DFT results

formula, space group, theory, remark, result
SnSi2O5, P4/mnc, r2SCAN+rVV10, -, volume of the conventional unit cell (Z = 8) 1199 Å³
antifluorite dipotassium telluride, -, r2SCAN0, -, volume of the conventional unit cell 544.1 Å³; number of atoms in the cell 12
Sr3SnAt2, Immm, r2SCAN+rVV10, -, volume of the conventional unit cell (Z = 2) 501.0 Å³
CsPt2Cd3, P6/mmm, r2SCAN meta-GGA, -, volume of the conventional unit cell 152.6 Å³; number of atoms in the cell 6
monoclinic La3In2Ga4, "C2/m, #12", r2SCAN meta-GGA, -, volume of the conventional unit cell 466.0 Å³; number of formula units Z 2
rhombohedral Ge2Sn2S3Se, "R3m, #160", HSE06 hybrid DFT, -, volume of the conventional unit cell (hexagonal axes) 572.8 Å³; number of atoms in the cell 24
trigonal Pt3Ge2, "P-3m1, #164", GAM, -, volume of the conventional unit cell 88.54 Å³; number of formula units Z 1
hexagonal vanadium(IV) telluride, "P-6m2, #187", rev-vdW-DF2, -, volume of the conventional unit cell (Z = 3) 234.2 Å³; volume per atom 26.03 Å³
rutile NbO2, P42/mnm, vdW-DF-cx, -, volume of the conventional unit cell (6 atoms) 70.52 Å³; volume per atom 11.75 Å³
monoclinic Pd4AuBi, "C2/m, #12", r2SCAN meta-GGA, -, volume of the conventional unit cell 202.9 Å³; number of formula units Z 2; volume per atom 16.91 Å³
rhombohedral In3Se, "R-3m, #166", r2SCAN+rVV10, -, volume of the conventional unit cell (hexagonal axes) 313.6 Å³; number of formula units Z 3
tetragonal VW2NbSi8, "P4/mmm, #123", PET-OMat-S (machine-learned potential), -, volume of the conventional unit cell 165.1 Å³; number of atoms in the cell 12
Na2S, R3m, r2SCAN meta-GGA, -, volume of the conventional unit cell (hexagonal axes) 606.1 Å³; number of atoms in the cell 27; volume per atom 22.45 Å³
orthorhombic LiZnF3, "Cmcm, #63", PET-MAD-S 1.6 (machine-learned potential), -, volume of the conventional unit cell (20 atoms) 202.1 Å³; volume per atom 10.10 Å³
BaNiTeO6, P312, r2SCAN+U, -, volume of the conventional unit cell (9 atoms) 129.0 Å³
rhombohedral Cu2TiCl6, "R3, #146", rVV10, -, volume of the conventional unit cell (hexagonal axes) 596.8 Å³; number of atoms in the cell 27
monoclinic dysprosium orthotantalate, "P2/c, #13", HSE06 hybrid DFT, -, volume of the conventional unit cell (12 atoms) 146.9 Å³; volume per atom 12.24 Å³
monoclinic Hf2VCrC3, "Cm, #8", r2SCAN meta-GGA, -, volume of the conventional unit cell 168.0 Å³; number of atoms in the cell 14
orthorhombic Ag2S3, "Fdd2, #43", r2SCAN meta-GGA, -, volume of the conventional unit cell 944.9 Å³; number of formula units Z 8
NaAcPb2S4, F222, DFT (PBEsol), -, volume of the conventional unit cell 829.5 Å³; number of atoms in the cell 32
orthorhombic Eu4Sn2Si3Ge, "Amm2, #38", PBE+U, -, volume of the conventional unit cell (20 atoms) 520.6 Å³; volume per atom 26.03 Å³
Fe6Sc2N, P4/mmm, r2SCAN meta-GGA, doubtful, volume of the conventional unit cell (Z = 1) 112.7 Å³
orthorhombic Cs4KRb3Hg4Te4, "P222, #16", DFT (PBEsol), -, volume of the conventional unit cell 639.4 Å³; number of formula units Z 1
rhombohedral AlB3P4, "R3m, #160", r2SCAN meta-GGA, -, volume of the conventional unit cell (hexagonal axes) 328.6 Å³; number of atoms in the cell 24; volume per atom 13.69 Å³
tetragonal niobium mononitride, "I41md, #109", PET-OMat-S (machine-learned potential), -, volume of the conventional unit cell 88.97 Å³; number of atoms in the cell 8; volume per atom 11.12 Å³
orthorhombic NbCo8, "Immm, #71", r2SCAN meta-GGA, -, volume of the conventional unit cell (18 atoms) 206.3 Å³
orthorhombic MgSnP2, "Pna21, #33", r2SCAN meta-GGA, -, volume of the conventional unit cell (Z = 4) 400.8 Å³
orthorhombic BaCaHf2O6, "Amm2, #38", rSCAN, -, volume of the conventional unit cell (20 atoms) 279.6 Å³; volume per atom 13.98 Å³
LaAuZn11, C2/m, r2SCAN meta-GGA, -, volume of the conventional unit cell (26 atoms) 418.9 Å³
monoclinic Rb3RhCl5F, "Cm, #8", r2SCAN meta-GGA, -, volume of the conventional unit cell 647.5 Å³; number of formula units Z 2; volume per atom 32.38 Å³
tetragonal LaTa6Ru3, "P4/mmm, #123", r2SCAN meta-GGA, -, volume of the conventional unit cell 179.1 Å³; number of atoms in the cell 10
triclinic Sm2As4O9, "P-1, #2", PBE0, -, volume of the conventional unit cell 471.9 Å³; number of formula units Z 2